Cu7GaPt8 in C2/m, middle pair / PBEsol (remark: doubtful: the cell, or its vacuum, may be too small for this result) / pair interaction energy (negative = attractive): 0.022 eV